With r²SCAN+DMFT at 600 K with a fixed double counting, we obtain for NbNiAs (Pnma) a magnetic-ion contribution to the states at the poorer edge of the DMFT gap (0 if there is no gap or a wide band sets it) of 0.00 % and an electronic heat capacity coefficient by DMFT of 0.936 mJ/(mol K²).
With r2SCAN, we obtain for Mg2Ru5P3 (Cmc21) a ΔE_hull of 41 meV per atom, an atomization energy per atom of 5.04 eV atom⁻¹, a density of states at the Fermi level of 0.37 per eV per atom, a Sommerfeld parameter γ from the bare DOS at EF of 8.7 mJ/(mol K²) and a ρ of 7.80 g/cm³.
With r²SCAN+rVV10, we obtain for NbPd2Se3 (P21/m) a ΔE_hull of 94 meV per atom, an atomization energy per atom of 4.54 eV atom⁻¹, a density of states at the Fermi level of 0.56 per eV per atom, a Sommerfeld parameter γ from the bare DOS at EF of 7.86 mJ/(mol K²) and a ρ of 7.17 g/cm³.
Calculations on CaNi3PdB (P6/mmm) with r2SCAN yield a ΔE_hull of 9 meV per atom, an atomization energy per atom of 4.79 eV atom⁻¹, a density of states at the Fermi level of 0.40 per eV per atom, a Sommerfeld parameter γ from the bare DOS at EF of 5.58 mJ/(mol K²) and a ρ of 7.06 g/cm³.
With r2SCAN, we obtain for YScMg6 (P-6m2) a ΔE_hull of 16 meV per atom, an atomization energy per atom of 2.35 eV atom⁻¹, a density of states at the Fermi level of 0.84 per eV per atom, a Sommerfeld parameter γ from the bare DOS at EF of 15.84 mJ/(mol K²) and a ρ of 2.42 g/cm³.
Calculations on Zr2Ag (I4/mmm) with r2SCAN yield a ΔE_hull of 0.0 meV per atom, an atomization energy per atom of 4.85 eV atom⁻¹, a density of states at the Fermi level of 0.53 per eV per atom, a Sommerfeld parameter γ from the bare DOS at EF of 3.72 mJ/(mol K²) and a ρ of 7.55 g/cm³.
With PBEsol+DMFT at 600 K with a fixed double counting, we obtain for ZrTi2Ge (P42/n) (double counting: fixed, bands: pbesol, kelvin: 600) a magnetic-ion contribution to the states at the poorer edge of the DMFT gap (0 if there is no gap or a wide band sets it) of 0.00 % and an electronic heat capacity coefficient by DMFT of 14.56 mJ/(mol K²).
With r2SCAN, we obtain for SrRuAs2 (P4/nmm) a ΔE_hull of 78 meV per atom, an atomization energy per atom of 4.24 eV atom⁻¹, a density of states at the Fermi level of 0.40 per eV per atom, a Sommerfeld parameter γ from the bare DOS at EF of 3.76 mJ/(mol K²) and a ρ of 6.29 g/cm³.
Calculations on Hf3Si2 (P4/mbm) with r2SCAN yield a specific heat (300 K) of 0.197 J/(g K) and an electronic specific heat Cel of 2.0 J/(mol K).
Calculations on TiPtZn (P63/mmc) with r2SCAN yield a ΔE_hull of 36 meV per atom, an atomization energy per atom of 4.70 eV atom⁻¹, a density of states at the Fermi level of 0.43 per eV per atom, a Sommerfeld parameter γ from the bare DOS at EF of 3.06 mJ/(mol K²), a ρ of 11.52 g/cm³ and an energy of formation including the spin-orbit interaction of -0.740 eV atom⁻¹.
With r2SCAN, we obtain for La2Ir4Ge3Sb (P-4m2) a ΔE_hull of 20 meV per atom, an atomization energy per atom of 5.88 eV atom⁻¹, a density of states at the Fermi level of 0.35 per eV per atom, a Sommerfeld parameter γ from the bare DOS at EF of 8.2 mJ/(mol K²), a ρ of 11.84 g/cm³ and an energy of formation including the spin-orbit interaction of -0.812 eV atom⁻¹.
Calculations on Sr2Rh4GaGe3 (P-4m2) with r2SCAN yield a ΔE_hull of 55 meV per atom, an atomization energy per atom of 4.76 eV atom⁻¹, a density of states at the Fermi level of 0.44 per eV per atom, a Sommerfeld parameter γ from the bare DOS at EF of 10.5 mJ/(mol K²) and a ρ of 7.76 g/cm³.
With PBEsol+DMFT, we obtain for 1T-vanadium disulfide (VS2) (P-3m1) (uniaxial [11-20] strain of +2.4%, laterally clamped) a Sommerfeld constant of 11.898 mJ/(mol K²).
Calculations on CeRuGeSi (P21/m) with r2SCAN yield a ΔE_hull of 0.0 meV per atom, an atomization energy per atom of 5.59 eV atom⁻¹, a density of states at the Fermi level of 0.52 per eV per atom, a Sommerfeld parameter γ from the bare DOS at EF of 4.92 mJ/(mol K²) and a ρ of 7.42 g/cm³.
Calculations on La3Ag4Ga4 (Immm) with r2SCAN yield a ΔE_hull of 74 meV per atom, an atomization energy per atom of 3.63 eV atom⁻¹, a density of states at the Fermi level of 0.69 per eV per atom, a Sommerfeld parameter γ from the bare DOS at EF of 17.9 mJ/(mol K²) and a ρ of 7.42 g/cm³.
With r2SCAN, we obtain for Hf3Zr2Sn2 (C2/m) a ΔE_hull of 94 meV per atom, an atomization energy per atom of 5.62 eV atom⁻¹, a density of states at the Fermi level of 0.72 per eV per atom, a Sommerfeld parameter γ from the bare DOS at EF of 11.97 mJ/(mol K²), a ρ of 10.24 g/cm³ and an energy of formation including the spin-orbit interaction of -0.337 eV atom⁻¹.
Calculations on Fe3Ru (P4/mmm) with r2SCAN yield a ΔE_hull of 16 meV per atom, an atomization energy per atom of 5.06 eV atom⁻¹, a density of states at the Fermi level of 0.70 per eV per atom, a Sommerfeld parameter γ from the bare DOS at EF of 6.64 mJ/(mol K²) and a ρ of 8.99 g/cm³.
Calculations on Hf2MoIn (P4/mmm) with PBEsol+DMFT yield a Sommerfeld constant of 5.580 mJ/(mol K²).
With PBEsol+DMFT, we obtain for V2Co4PtGeSi4 (I4mm) (10 GPa) a Sommerfeld constant of 47.51 mJ/(mol K²).
Calculations on PtIn (C2/m) with r2SCAN yield a ΔE_hull of 54 meV per atom, an atomization energy per atom of 4.61 eV atom⁻¹, a density of states at the Fermi level of 0.33 per eV per atom, a Sommerfeld parameter γ from the bare DOS at EF of 1.54 mJ/(mol K²), a ρ of 13.65 g/cm³ and an energy of formation including the spin-orbit interaction of -0.537 eV atom⁻¹.
Calculations on ZnO3H4 (P31c) with a learned potential, harmonic, on a structure that the potential relaxed and DFT didn't yield a MLIP ratio of the top to the bottom of the first phonon gap (1 if gapless) of 1.23, a zero-point energy from a machine-learned potential of 192.1 meV per atom and a S_vib (298 K, MLIP) of 124.0 J/(mol K).
With r2SCAN, we obtain for Y4Mg3Rh2 (P2/m) a ΔE_hull of 21 meV per atom, an atomization energy per atom of 4.07 eV atom⁻¹, a density of states at the Fermi level of 0.75 per eV per atom, a Sommerfeld parameter γ from the bare DOS at EF of 15.93 mJ/(mol K²) and a ρ of 4.70 g/cm³.
Calculations on manganese (Mn) (Im-3m) with r2SCAN yield a ΔE_hull of 0.0 meV per atom, an atomization energy per atom of 3.23 eV atom⁻¹, a density of states at the Fermi level of 0.71 per eV per atom, a Sommerfeld parameter γ from the bare DOS at EF of 1.67 mJ/(mol K²) and a ρ of 6.11 g/cm³. As measured, it has a density of 6.24 g/cm³ (δ, high-temperature phase, first solid formed on freezing). As measured, Mn (I-43m) has a cohesive energy of 68 kcal/mol (298 K). As measured, Mn (phase not stated) has a Sommerfeld coefficient of 13.8 mJ/(mol K²) (2 to 4 K).
Calculations on CaRhP (P-6m2) with PBEsol+DMFT yield a Sommerfeld constant of 5.247 mJ/(mol K²).